At the r2SCAN meta-GGA level, rhombohedral Pt2IrSc4 (space group R-3m) shows a modulus of elasticity in shear of 57.5 GPa, an E of 150 GPa, a Poisson's ratio σ of 0.30, a density of 9.42 g/cm³, a K of 126 GPa and an A_U of 0.31.
According to r2SCAN+U, Mn6VO12 (space group R-3) has a g(E_F) of 0.30 per eV per atom.
At the rev-vdW-DF2 level, Sb2S2Te (space group R-3m) shows an electron effective mass m* of 0.13 mₑ.
According to r2SCAN meta-GGA, hexagonal Ca12Sb3B4O12As (space group P6_3/mmc) has a density of 3.35 g/cm³, a decomposition energy (negative if stable) of 3 meV/atom and a cohesive energy of 5.55 eV/atom.
According to DFT-LDA, tetragonal Bi4Sr4K2RbCs (space group I4mm) has a theoretical lowest direct band-gap energy E_dir of 0.544 eV.
At the r2SCAN meta-GGA level, cubic RhFe2Ti (space group F-43m) shows a 400–700 nm absorption cross section per volume of a sphere in water in the small-particle limit of 11 μm²/μm³ and a 700–1350 nm absorption cross section per volume of a sphere in water in the small-particle limit of 3.6 μm²/μm³.
At the r2SCAN+U level, triclinic CaMn2P4O14 (space group P1) shows a Pugh's ratio B/G of 1.67, a longitudinal speed of sound of 5.93 km/s, a shear sound velocity of 3.42 km/s, an average sound velocity of 3.80 km/s, a Debye temperature of 492 K and a minimum lattice thermal conductivity κ_min of 1.3 W/m·K.
According to r2SCAN+U, Li2CoSiO4 (space group Pna21) has a Pugh's ratio B/G of 2.06, a longitudinal speed of sound of 6.92 km/s, a shear sound velocity of 3.76 km/s, an average sound velocity of 4.19 km/s, a Debye temperature of 574 K and a minimum lattice thermal conductivity κ_min of 1.7 W/m·K.
At the r2SCAN meta-GGA level, tetragonal Rh9RuV2 (space group P4/mmm) shows a g(E_F) of 0.78 per eV per atom.
According to r2SCAN+rVV10 with HSE06 band edges, the point defect V_As in orthorhombic SnSr3As4 (space group Pnma) (Wyckoff 4c, x = 0.18, y = 0.25, z = 0.79, in the chemical potential limit that most favors the defect) (remark: further charges may be stable) has a formation energy at the VBM for charge state +1 of 0.34 eV and a formation energy at the VBM for charge state -1 of 2.30 eV.
According to r2SCAN meta-GGA, SrPb2O2Se (space group P21/m) (at 600 K) has a κ_lat of 0.72 W/m·K, a phonon thermal conductivity of the isotopically pure crystal of 0.72 W/m·K, a κ_L at 100 nm grain size of 0.66 W/m·K, a lattice thermal diffusivity (D_lat) of 0.42 mm²/s, a constant-volume volumetric heat capacity ρc_v of 1.71 MJ/(m³ K) and a mode-heat-capacity-weighted average anharmonic linewidth as a percentage of frequency of 6.6.
According to r2SCAN meta-GGA, orthorhombic VCa7N6 (space group Pbcn) has a ⟨q_Bader⟩(Ca) of 1.36 e, a ⟨q_Bader⟩(V) of 1.81 e and a ⟨q_Bader⟩(N) of -1.89 e.
At the r2SCAN+rVV10 with HSE06 band edges level, the point defect V_Se in tetragonal AlGaAg2Se4 (space group I-4) (growth conditions giving the lowest defect formation energy) shows an energy of defect formation with the Fermi level at the gap centre of 1.97 eV.
At the r2SCAN+U level, the (001) surface of K2NaMnO4 (space group Fddd) (ending in K over Na) shows a surface energy γ of 0.47 J m⁻².
According to r2SCAN meta-GGA, tetragonal AlKPo2 (space group I4/mcm) has a r2SCAN band gap before spin-orbit correction of 1.65 eV.
According to r2SCAN meta-GGA, orthorhombic AgLi3S2 (space group Ibam) has a hole effective mass along [001] of 0.36 mₑ, an effective hole mass parallel to a of 0.94 mₑ and an effective hole mass parallel to b of 1.0 mₑ.
According to r2SCAN+rVV10, rhombohedral DyHBr2 (space group R3m) has an effective mass of electrons in the (001) plane of 1.4 mₑ and an electron effective mass along the c axis of 0.77 mₑ.
According to PET-OMat-S (machine-learned potential), tetragonal Al8NP7 (space group P-4m2) has an elastic constant C44 of 63.49 GPa, a Poisson's ratio from the Hill-averaged bulk and shear moduli of 0.268, a Vickers hardness H_V from an empirical formula of 7.327 GPa, a v_L (polycrystal) of 7.966 km/s, a polycrystalline transverse sound velocity of 4.486 km/s and an elastic Debye temperature θ_D of 554.6 K.
At the DFT (PBEsol) level, trigonal CoMgK2H6 (space group P-3m1) (at 10 gigapascals) shows a volume of 10.4 Å^3/atom.
According to HSE06 hybrid DFT, Ce on Lu's site in Lu2O3 (space group Ia-3) (site 8a at 0 0 0) has a FWHM at 300 K of the luminescence from hole capture by a centre of charge 0 of 0.71 eV.
At the rVV10 level, Pt2SSeTe2 (space group R3m) shows a ΔE_f of -0.02 eV/atom.
At the DFT (PBEsol) level, monoclinic Sc2Na2SeTe3 (space group C2) (remark: without LO-TO splitting) shows an ω_max(Γ) of 281 cm-1.
According to r2SCAN meta-GGA, orthorhombic PbMg2 (space group Pnma) has a V_zz at the Pb nucleus of -10.4 ×10²¹ V/m² and a Pb-site field-gradient asymmetry parameter of 0.82.
At the r2SCAN meta-GGA level, La2IrPdZn (space group P4/nmm) shows a Zn quadrupolar coupling magnitude of 3.42 MHz and a highest Zn NQR frequency of 1.03 MHz.